Simulation summary

Formula & Space group & System & Method & Result \\
\hline
rhombohedral MgSc₈In₂₂TcS₄₈ & R3, no. 146 & (0001) face & r²SCAN & surface formation energy 0.3 J m⁻² \\
monoclinic InSbTe₄ & C2/m, no. 12 & (100) face & r2SCAN+rVV10 & surface formation energy 0.2 J m⁻² \\
NdAlO₃ perovskite & R3̄c, no. 167 & conduction electrons & r2SCAN+SOC & S (900 K, doping 1e+18 cm⁻³) -676 uV/K; S (900 K, doping 1e+19 cm⁻³) -478 uV/K; S (900 K, doping 1e+20 cm⁻³) -282 uV/K; S (900 K, doping 1e+21 cm⁻³) -106 uV/K \\
Pbcm CaNb2O4(100) on Pa-3 PtAs2(100) & - & - & r2SCAN+rVV10 & shortest distance across the interface 2.61 Å; interface dipole Δ -1.35 eV \\
tetragonal La₂Ir₃CuSn₄ & P4̄m2, no. 115 & - & r²SCAN & ΔEf -0.6 eV per atom \\
Sr2Cu2O5 & Pbam & - & r²SCAN & mean onsite force constant of the strontium atoms 115 N/m; mean onsite force constant of the copper atoms 271 N/m; mean onsite force constant of the oxygen atoms 136 N/m \\
Mn5FeO12 & C2/m & - & r2SCAN+U+rVV10 & first-neighbor distance r(Fe–O) 1.89 Å; first-neighbor distance r(Mn–O) 1.90 Å \\
stannite-type CuZn₂GaSe₄ & - & - & r²SCAN & effective mass of conduction electrons within the a–b plane 0.12 m_0; c-axis electron effective mass 0.12 m_0 \\